monoclinic O7 V2 W1 [P2<sub>1</sub>/c] was studied in r²SCAN+U+rVV10, where its heat of formation equals -2.34 eV/atom.

Within PET-OMat-S (machine-learned potential), hexagonal Ge1 La2 Ni2 Si1 [P-6m2] is found to have a Voigt–Reuss–Hill shear modulus of 23.82 GPa, an isotropic Young's modulus in the Voigt–Reuss–Hill (VRH) scheme of 65.40 GPa, a single-crystal elastic constant C11 of 126.6 GPa, a single-crystal elastic constant C12 of 92.61 GPa, a single-crystal elastic constant C13 of 59.63 GPa and a single-crystal elastic constant C33 of 106.7 GPa.

trigonal Al3 Ca3 Nb1 O14 Si2 [P321] was studied in r2SCAN meta-GGA, where its rms atomic displacement of calcium per Cartesian direction at 298 K equals 0.097 Å, its rms atomic displacement of aluminum per Cartesian direction at 298 K equals 0.074 Å, its rms atomic displacement of niobium per Cartesian direction at 298 K equals 0.067 Å, its rms atomic displacement of silicon per Cartesian direction at 298 K equals 0.072 Å and its rms atomic displacement of oxygen per Cartesian direction at 298 K equals 0.093 Å.

Within r2SCAN meta-GGA, Dion–Jacobson RbCa<sub>2</sub>Ta<sub>3</sub>O<sub>10</sub> is found to have an electric field gradient V<sub>zz</sub> at Rb of 2.07 ×10²¹ V/m², a quadrupole asymmetry parameter for rubidium of 0.00, an abs(C<sub>Q</sub>) for Rb of 6.68 MHz, a maximum rubidium nuclear quadrupole resonance (NQR) frequency of 3.34 MHz, an electric field gradient V<sub>zz</sub> at Ca of 1.08 ×10²¹ V/m² and a quadrupole asymmetry parameter for calcium of 0.00.

monoclinic Ag2 Hf3 In2 [C2/m] was studied in r2SCAN meta-GGA, where its V/N equals 20.4 A^3/atom.

monoclinic Cu3 K1 Te2 [C2/m] was studied in r2SCAN meta-GGA, where its electron effective mass m<sub>n</sub>* (density of states) equals 0.19 m_e, its N<sub>C</sub> (300 K) equals 2e+18 per cm³, its energy separation to the next conduction band equals 0.48 eV, its hole eff. mass equals 0.44 m_e, its DOS effective mass m*<sub>DOS</sub> (holes) equals 1.8 m_e and its effective valence band density of states (300 K) equals 6.2e+19 per cm³.

Within r2SCAN meta-GGA, orthorhombic Ac2 C1 O5 [Cmcm] is found to have a minimum C–O interatomic distance of 1.28 Å and a minimum Ac–O interatomic distance of 2.51 Å.

Within r²SCAN+D3(BJ), a 2D sheet of monoclinic Mo1 Re1 S4 [Pm] (2 layers) is found to have a cleaving energy of 0.47 J/m².

Within r²SCAN + spin-orbit coupling, holes in FeSi-type RuSi [P213] (remark: The undoped crystal's own electrons and holes change the coefficient by 10 μV/K or more up to 10¹⁹ per cm³ at 300 K, up to 10²¹ at 600 K and up to 10²¹ at 900 K, and the second set's often at heavier doping and lower temperature too. Those values, of which some even have their sign reversed, hang on the gap, and on giving electrons and holes the same relaxation time. HSE06 gives these bands a gap of 0.64 eV) is found to have a maximum S²σ/τ at 300 K of 20 ×10¹⁰ W/(m K² s), a maximum S²σ/τ at 600 K of 43 ×10¹⁰ W/(m K² s) and a maximum S²σ/τ at 900 K of 29 ×10¹⁰ W/(m K² s).

Within DFT (PBEsol), Mn2AgAl3 [P4/mmm] is found to have a mean density of states in a window of roughly ±0.2 eV centred on E<sub>F</sub> of 0.511 states/eV per atom, a spin polarization near the Fermi level of -29.90 %, a Voigt–Reuss–Hill shear modulus of 58.53 GPa, an isotropic Young's modulus in the Voigt–Reuss–Hill (VRH) scheme of 152.6 GPa, a single-crystal elastic constant C11 of 266.1 GPa and a single-crystal elastic constant C12 of 51.70 GPa.

orthorhombic Al5 Rh6 Sc1 [Cmmm] was studied in r2SCAN meta-GGA, where its imaginary part of the interband dielectric function at 0.5 eV equals 20, its imaginary part of the interband dielectric function at 0.75 eV equals 26, its imaginary part of the interband dielectric function at 1 eV equals 25, its imaginary part of the interband dielectric function at 1.25 eV equals 24, its imaginary part of the interband dielectric function at 1.5 eV equals 22 and its imaginary part of the interband dielectric function at 2 eV equals 16.

orthorhombic N3 Sc2 Zr1 [Immm] was studied in DFT (PBEsol), where its elastic-constant Debye temperature T<sub>D</sub> equals 832.8 K.

tetragonal Ag1 C1 Sc3 [I4/mcm] was studied in r2SCAN meta-GGA, where its N_3d(E<sub>F</sub>) of Sc in states/(eV·Sc atom) equals 1.21, its N_4d(E<sub>F</sub>) of Ag in states/(eV·Ag atom) equals 0.059 and its N_2p(E<sub>F</sub>) of C in states/(eV·C atom) equals 0.13.

B2 LaIn was studied in r2SCAN meta-GGA, where its per-atom electron population of the occupied La(5d) states equals 2.2, its centroid of the occupied La 5d PDOS (E<sub>F</sub> = 0) equals -1.74 eV, its per-atom electron population of the occupied La(4f) states equals 0.1, its centroid of the occupied La 4f PDOS (E<sub>F</sub> = 0) equals -0.99 eV, its per-atom electron population of the occupied In(5s) states equals 1.2 and its centroid of the occupied In 5s PDOS (E<sub>F</sub> = 0) equals -5.35 eV.

Within r2SCAN meta-GGA, orthorhombic Ir1 Mg8 Zn2 [Imm2] is found to have a minimum Mg–Ir interatomic distance of 2.67 Å and a minimum Mg–Zn interatomic distance of 2.73 Å.

Mg3BeC2 [Pn-3m] was studied in r²SCAN+D3(BJ), where its hole conductivity effective mass (directional harmonic mean) equals 0.383 m_e.